DFT results

Calculations on PbS(111) deposited on BaCu2Se2(101) with r²SCAN+rVV10 with HSE06 band edges yield an Ev(PbS) - Ev(BaCu2Se2) of -0.0781 eV and an Ec(PbS) - Ec(BaCu2Se2) of -1.32 eV.

With r²SCAN, we obtain for NbV2Al in P4/mmm a minimum Nb–V interatomic distance of 2.71 Å and a minimum V–Al interatomic distance of 2.75 Å.

Calculations on KNaTl2Br4 in No. 10 with MACE-MPA-0 (machine-learned potential) yield a B0 of 18 GPa.

With r²SCAN+U, we obtain for Sr2V3O9 in No. 9 a magnetic moment of 0.00 Bohr magnetons per atom.